At the r²SCAN level, Ca3Mg7Ir4 (space group C2/m) shows a wavelength of the dip in R(λ) of 420 nm and a dip reflectivity R_dip of 55 %.

According to r²SCAN, ordered ScSe0.8S0.2 (space group Immm) has a wavelength of the dip in R(λ) of 440 nm and a dip reflectivity R_dip of 4 %.